Calculated properties

Compound, Symmetry, Case, Method, Remark, Result
HoTe₂O₅Cl, "P1̄, triclinic", -, r²SCAN+rVV10, -, mean electron effective mass 0.89 m_e
SmMo2SbO9, C2/c, -, r²SCAN, 4f levels left out, energy above hull 0.0 meV/atom; density 4.81 g/cm³; formation energy with spin-orbit coupling -2.379 eV/atom
mullite-type Al₅O₆(BO₃), -, -, HSE06, -, theoretical band gap 6.79 eV
1T-SnSeS, -, "point defect Ni_Sn, in the growth regime where the defect forms most readily", r²SCAN+rVV10 with HSE06 band edges, -, formation energy with Fermi level in mid gap 0.80 eV
Zr3TiO8, I-42m, "+1.6% biaxial strain in the (001) plane, other dimensions held", HSE06, doubtful, mean electron effective mass 1.54 m_e
RbBiS₂, "R3̄m, rhombohedral", -, PET-OMat-S (machine-learned potential), -, shear modulus (Hill average) 21.40 GPa; Young's modulus (Hill average) 53.95 GPa; elastic constant C11 70.05 GPa; elastic constant C12 18.55 GPa; elastic constant C13 24.48 GPa; elastic constant C33 62.62 GPa
Pd₆In₂Sb, "P6̄2m, hexagonal", -, r²SCAN, -, states at the Fermi level 0.34 per eV per atom
AgCu2TiS4, I-42m, -, r²SCAN, -, interband ε2 (3 eV) 13; interband ε2 (5 eV) 2.9
1T-niobium disulphide, -, "point defect Ru_Nb, sublattice concentration 1/9", r²SCAN+D3(BJ), -, substitution energy 1.74 eV
Lu₃TaO₇, "P1̄, triclinic", -, r²SCAN, -, elastic constant (C11) 321 GPa; elastic constant (C12) 122 GPa; elastic constant (C13) 125 GPa; elastic constant (C22) 270 GPa; elastic constant (C23) 99.7 GPa; elastic constant (C33) 309 GPa
Y3As2Te, P-3m1, "(10-12) surface, ending in Y over YAs2Te", r²SCAN+rVV10, -, tensile surface stress averaged over directions 1.3 N/m
KYTe₂, "R3̄m, rhombohedral", -, HSE06 + spin-orbit coupling, -, undoped Seebeck coefficient with scattering by density of states (900 K) 573 μV/K
Ag₂CdO₄, "I4₁/a, tetragonal", "point defect Ag_Cd, chemical potentials set by the host's decomposition products", r²SCAN with HSE06 band edges, -, formation energy with Fermi level at valence band top (charge 0) 0.84 eV; formation energy with Fermi level at valence band top (charge -1) 2.67 eV
LiHo3Ge2O8F2, C2/c, Sb on Ge's site, HSE06, 4f levels left out, transition level above valence band (+1/-1) 4.16 eV; transition level below conduction band (+1/-1) 2.02 eV
Fe₄Ni₃Pt₄, "Immm, orthorhombic", -, r²SCAN, -, "electrons per atom (filled shells, Fe 3d) 6.5; band centre from the Fermi level (filled shells, Fe 3d) -3.35 eV; electrons per atom (filled shells, Ni 3d) 8.8; band centre from the Fermi level (filled shells, Ni 3d) -1.99 eV; electrons per atom (filled shells, Pt 5d) 9.0; band centre from the Fermi level (filled shells, Pt 5d) -3.88 eV"
AgScHfS₄, "Imma, orthorhombic", mobile electrons, HSE06 + spin-orbit coupling, -, Seebeck coefficient at 600 K (doping 1e+18 per cm³) -517 μV/K; Seebeck coefficient at 600 K (doping 1e+19 per cm³) -325 μV/K; Seebeck coefficient at 600 K (doping 1e+20 per cm³) -171 μV/K; Seebeck coefficient at 600 K (doping 1e+21 per cm³) -81 μV/K
Y₄Ni₃RuSi₄, "P4̄m2, tetragonal", -, r²SCAN, -, resistivity times mean free path along worst axis 41.5 ×10⁻¹⁶ Ω m²; spin polarisation of current 30 %
HfO2, Pca21, Sr on Hf's site next to Zr on Hf's site, HSE06, -, metastable transition level above valence band (0/-1) 1.32 eV; metastable transition level below conduction band (0/-1) 4.76 eV; metastable transition level above valence band (-1/-2) 1.07 eV; metastable transition level below conduction band (-1/-2) 5.01 eV
FeRh₂Ir, "I4/mmm, tetragonal", -, r²SCAN, -, elastic constant (C11) 378 GPa; elastic constant (C12) 226 GPa; elastic constant (C13) 191 GPa; elastic constant (C33) 436 GPa; elastic constant (C44) 182 GPa; elastic constant (C66) 188 GPa
Rb₃PbNi₂F₉, "P3̄m1, trigonal", -, r²SCAN+U, -, nearest neighbours (Ni–F) 1.99 Å; nearest neighbours (Pb–F) 2.39 Å; nearest neighbours (Rb–F) 2.93 Å
Cu3AsS4, Pmn21, -, "the study of doping limits (r²SCAN, against HSE06's band edges)", -, p-type doping limit above the valence-band top -1.13 eV; n-type doping limit below the conduction-band bottom 0.35 eV
Y₁₂Ni₆Pt, "Im3̄, cubic", -, r²SCAN, -, net magnetic moment 0.21 μB/atom
Pt₂GeO₆, "C2/m, monoclinic", -, HSE06, -, theoretical band gap 3.24 eV
ScNb₂Pd₉, "P4/mmm, tetragonal", -, r²SCAN, -, mean Bader charge (Sc) 1.67 e; mean Bader charge (Nb) 1.46 e; mean Bader charge (Pd) -0.51 e